Calculated properties

Formula  Symmetry  Method  Result
ScInBr<sub>6</sub>  Fm-3m, #225  MS2  ΔH<sub>f</sub> -1.22 eV per atom
K3Dy2BiTe6  C2/m  r2SCAN+rVV10  volume per atom 35.3 Å³ per atom
C15b LaMgNi<sub>4</sub>  -  r²SCAN  magnetic ordering (Curie) temperature 74 K; mean-field ordering temperature 89 K; Curie-Weiss temperature θ<sub>CW</sub> 89 K; magnon bandwidth 330 meV
Cs2MnSnBr6  Fm-3m  HSE  computed band gap 2.72 eV